Compound  Symmetry  Case  Functional  Remark  Result
BaCu(SO4)2  P-1  -  r2SCAN shifted to the HSE06 gap  -  static index of refraction (electronic only) 1.67; electronic contribution to the dielectric constant 2.79; refractive index n (λ = 589 nm) 1.69; zero-frequency electronic birefringence Δn(0) 0.073; birefringence (λ = 589 nm) 0.083; Abbe coefficient 57
barium vanadium sulfide (BaVS3)  Cc  -  DFT-HSE06  -  calculated smallest direct gap 2.10 eV
wollastonite (CaSiO3)  P-1  N_O, atomic position 2i: 0.27, 0.32, 0.28  r2SCAN with HSE06 band edges  -  emission FWHM at room temperature for electron capture in charge state 0 0.85 eV
hafnium tantalum tungsten oxide (HfTa2WO10)  P4mm  sheared by +1.8% between the [110] and [001] axes  DFT-r2SCAN  without LO-TO splitting  ω_max(Γ) 1032 cm^-1
RbPaTe2Cl  P21/m  -  r2SCAN+rVV10  -  net spin moment 0.00 μB/atom
β-TeO3 (0001) on top of orthorhombic BaCu2Se2 (001)  -  -  r2SCAN+rVV10  -  work of separation (WoS) 2.69 J/m²; smallest cross-interface atomic separation 1.74 angstrom; dipole potential step across the interface 3.44 eV
α-quartz SiO2  P3221  N_O–Cu_i  DFT-HSE06  the host may rearrange around N_O–Cu_i(-2)  charge-state transition level (0/2-) referenced to the VBM 6.82 eV; charge-state transition level (0/2-) under the CBM 0.97 eV
hafnium copper telluride (Hf6CuTe2)  P-62m  -  DFT-r2SCAN  -  bandgap calculated with spin–orbit coupling (SOC) 0.00 eV
zirconium niobium vanadium nitride (ZrNbV2N4)  P4/mmm  -  PET-OMat-S (machine-learned potential)  -  ΔEf -1.13 eV/atom
iron silicide (Fe5Si)  P-3m1  -  DFT-r2SCAN  -  vibrational Helmholtz energy A_vib at 50 K 44 meV/atom; vibrational Helmholtz energy A_vib at 100 K 42 meV/atom; vibrational Helmholtz energy A_vib at 200 K 31 meV/atom; vibrational Helmholtz energy A_vib at 298 K 10 meV/atom; vibrational Helmholtz energy A_vib at 600 K -96 meV/atom; vibrational Helmholtz energy A_vib at 1000 K -294 meV/atom
MgYPd4SnPb  C2/m  at 20 GPa  SCAN  -  density of electronic states g(E) within roughly 0.4 eV on either side of the Fermi level 0.374 states/eV per atom
calcite-type ScBO3  R-3c  -  DFT-r2SCAN  -  net spin moment 0.00 μB/atom
CeRuSi  P4/nmm  -  DFT-r2SCAN  -  density of states at the Fermi level 1.00 per eV per atom
Ge/Ge0.78125Si0.21875 heterojunction on Ge(001)  -  -  HSE06 + spin-orbit coupling  -  CBO (Ge0.78125Si0.21875 − Ge) -0.0387 eV; VBO (Ge − Ge0.78125Si0.21875) 0.136 eV; calculated bandgap of Ge 0.716 eV; calculated bandgap of Ge0.78125Si0.21875 0.813 eV
fcc Pb (100)/monoclinic CaGa4O7 (110) interface  -  -  r2SCAN+rVV10 with HSE06 band edges  this method failed a lab check: a barrier's change between two metals on one substrate  barrier height ΦBn 1.03 eV; barrier height ΦBp 3.45 eV
LaRhCu2 intermetallic  Pmmn  -  DFT-r2SCAN  -  plasma frequency 4.06 eV; root mean square (RMS) electron velocity on the Fermi surface 5.10 ×10⁵ m/s; resistivity–mean free path product (ρλ) 16.1 ×10⁻¹⁶ Ω m²; lowest plasma frequency ωp 3.99 eV; Drude plasma energy (maximum over directions) 4.11 eV; figure of merit ρλ along the optimal transport axis 15.8 ×10⁻¹⁶ Ω m²
B2NP  Pmn21  -  GFN1-xTB (tight binding)  doubtful  CBM effective mass 1.65 m₀
palladium vanadium telluride (Pd2VTe3)  P21/m  -  r2SCAN+rVV10  -  density of states at the Fermi level 0.53 per eV per atom
magnesium cadmium oxide (Mg3CdO4)  P-6m2  -  RPA@r2SCAN  -  ΔEf -2.47 eV/atom
AgInSiSe4  I-4  -  r2SCAN+rVV10  without LO-TO splitting  ω_max(Γ) 425 cm^-1
actinium gallium zirconium oxide (AcGaZrO5)  C2/c  -  r2SCAN shifted to the HSE06 gap  -  index of refraction at 14° to the a-axis for a wavelength of 589 nm 1.94; refractive index at 35° from [001] at a wavelength of 589 nm 1.97; n (E ∥ b, λ = 589 nm) 1.98
OsGaO4  P21/c  -  DFT-r2SCAN  -  ΔEf -1.45 eV/atom
orthorhombic GdMn2O5  -  -  r2SCAN+U  -  specific isochoric heat capacity cv at T = 298 K 0.426 J g⁻¹ K⁻¹
film of Dy on 6H-SiC (000-1)  -  -  r2SCAN with HSE06 band edges  this method failed its lab check; 4f levels left out  barrier height ΦBn 1.89 eV; barrier height ΦBp 1.02 eV
Chevrel-phase SnMo6Se8  -  -  DFT-r2SCAN  -  density of states at the Fermi energy including spin-orbit interaction 0.44 per eV per atom
ZnCdH4F8  F222  -  HSE06+BSE  -  ground-state direct-exciton binding energy 1.498 eV; refractive index n at 589 nm with electron-hole interaction 1.548
LaIr2GeP  P4/nmm  -  DFT-r2SCAN  -  average Bader charge of La 1.60 e; average Bader charge of Ir -0.82 e; average Bader charge of Ge 0.26 e; average Bader charge of P -0.23 e
L21 Co2MnAl  -  (111) surface, terminated by Mn over Co  DFT-r2SCAN  -  E_vac − EF 3.84 eV
C7H4Ag2O6S  P-1  -  r2SCAN+rVV10  -  principal EFG component Vzz at the S site -1.64 ×10²¹ V/m²; EFG asymmetry parameter η at the S site 0.50; modulus of the sulfur nuclear quadrupole coupling e²Qq/h 2.75 MHz; frequency of the uppermost S NQR line 1.43 MHz
BaPdLiGa  R3m  -  DFT-PBEsol  -  bulk elastic modulus 43 GPa
Na2AuBi intermetallic  Cmcm  mobile electrons  r2SCAN + spin-orbit coupling  The undoped crystal's own electrons and holes change the coefficient by 10 μV/K or more up to 10¹⁸ per cm³ at 300 K, up to 10¹⁹ at 600 K and up to 10²⁰ at 900 K, and the second set's often at heavier doping and lower temperature too. Those values hang on the gap, and on giving electrons and holes the same relaxation time. r2SCAN usually makes a gap too narrow. HSE06 gives these bands a gap of 0.39 eV  600 K Seebeck coefficient when doped to 1e+18 carriers per cubic centimeter -12 uV/K; 600 K Seebeck coefficient when doped to 1e+19 carriers per cubic centimeter -226 uV/K; 600 K Seebeck coefficient when doped to 1e+20 carriers per cubic centimeter -152 uV/K; 600 K Seebeck coefficient when doped to 1e+21 carriers per cubic centimeter -60 uV/K
Ca2FeIrO6  P21/c  -  r2SCAN+U  -  absolute local spin moment on Fe including SOC 3.91 μB; absolute local spin moment on Ir including SOC 0.67 μB